First-principles data

compound & space group & case & method & remark & result \\
\hline
Co(VO)$_2$(PO$_4$)$_2$ & P2$_1$/c & - & r²SCAN+U & - & compression modulus 107 GPa \\
Mn2CoNi9 & P4/mmm & - & MEAM (force field) & - & lowest q = 0 optical phonon frequency ν$_{opt}$ (minus sign if imaginary) 102.6 1/cm \\
Bi4InS7 & Cm & - & r²SCAN+rVV10 & - & volume per atom 24.7 Å3/atom \\
TlBiTe$_2$ (thallium bismuth telluride) & R$\bar{3}$m & point defect Pb$_{\mathrm{Tl}}$ & hybrid DFT (HSE06) & further charges may be stable & donor level (+1/0) above E$_v$ 0.67 eV; donor level (+1/0) below E$_c$ 0.00 eV \\